DFT results

| Crystal | Functional | Average linear thermal expansion coefficient at 1000 K [ppm/°C] | Average linear thermal expansion coefficient at 1300 K [ppm/°C] |
|---|---|---|---|
| WC-type molybdenum phosphide | r2SCAN meta-GGA | 6.7 | 6.8 |